Calculated properties

* Zr2NbCo2 (space group Immm), biaxially strained by +2.4% in the (001) plane: rVV10 density of states N(E) averaged over approximately E_F ± 0.2 eV 0.897 states/eV per atom
* TaNiGa (space group I4mm): optPBE-vdW ρλ perpendicular to the c-axis 10.97 10⁻¹⁶ Ω m², bulk resistivity × MFP, c direction 10.89 10⁻¹⁶ Ω m²
* Y6PN2S2 (space group C2/m): DFT (r2SCAN) formation enthalpy -1.83 eV per atom
* K3PaU3S8 (space group R-3m): r²SCAN+rVV10 atomic volume 28.4 A^3/atom
* yttrium(III) selenide (space group C2/m): DFT (PBEsol) lowest ω_opt(Γ) (< 0 if imaginary) 75.11 cm^-1, average high-frequency dielectric constant 7.605, mean long-wavelength refractive index 2.758
* CsRbLi4Cl6 (space group C2/m): GW (G0W0 from r²SCAN) theoretical energy band gap 8.13 eV
* Ba2ZnSb2 (space group Ibam): r²SCAN + SOC (remark: The undoped crystal's own electrons and holes change the coefficient by 10 μV/K or more up to 10¹⁹ per cm³ at 600 K and up to 10¹⁹ at 900 K, and the second set's often at heavier doping and lower temperature too. Those values hang on the gap, and on giving electrons and holes the same relaxation time. r2SCAN usually makes a gap too narrow. HSE06 gives these bands a gap of 0.58 eV) σ/τ (undoped, 300 K) 0.00083 ×10¹⁸ per Ω m s, σ/τ (undoped, 600 K) 0.12 ×10¹⁸ per Ω m s, σ/τ (undoped, 900 K) 0.81 ×10¹⁸ per Ω m s
* YPtAg2 (space group I4/mmm), neutral platinum-on-yttrium antisite (PtY), periodic cell with 36 atoms: DFT (PBEsol) density of states N(E) averaged over approximately E_F ± 0.4 eV 0.382 states/eV per atom
* InGeS3 (space group P-31m), interstitial H, in the growth that favours it most: r²SCAN+rVV10 with HSE06 band edges energy of defect formation with the Fermi level at the gap centre 0.91 eV
* Pd9AgAl2 (space group P4/mmm): DFT (r2SCAN) average volume of palladium atoms by Bader partitioning 16.5 Å3, average volume of silver atoms by Bader partitioning 15.0 Å3, average volume of aluminum atoms by Bader partitioning 7.0 Å3
* Sr2YAlS5 (space group Cmc21), (100) surface, ending in Sr2YAlS5 over Sr2YAlS5, from the bulk band edges: hybrid DFT (HSE06) surface electron affinity χ 2.67 eV
* Dy3GaO6 (space group Cmc21): DFT (r2SCAN) mean net atomic charge of Dy from Bader analysis 2.19 e, mean net atomic charge of Ga from Bader analysis 1.85 e, mean net atomic charge of O from Bader analysis -1.40 e
* cubic RbAu (110)/cubic InP (110) junction: r²SCAN+rVV10 work of interfacial separation 0.681 J/m², closest atomic contact across the interface 2.80 Å, interface dipole -2.06 eV
* Sb6Se4Te5 (space group C2/m), sheet, 2 layers: rVV10 cleaving energy 0.40 J/m²
* Sr2Ag2O5 (space group P42/m): DFT (r2SCAN) (remark: the magnetic order is undecided) maximum magnetic moment on an individual atom 0.35 Bohr magnetons, net magnetization 0.04 T, Fermi-level spin polarization magnitude 13 %, magnetic energy difference ΔE = E_other − E_FM (lowest-energy other order) 0.0 meV per magnetic atom
* CdI2-type titanium dichloride: BLYP (remark: it relaxed far from the starting structure) formation enthalpy -1.52 eV per atom [experiment: formation enthalpy = -504.6 kJ/mol, or -1.743 eV/atom (298 K)]